Within r2SCAN+U, F6PaV (No. 225) is found to have a unit cell volume (Z = 4) of 624.3 Å³ and a volume per atom of 19.51 Å³.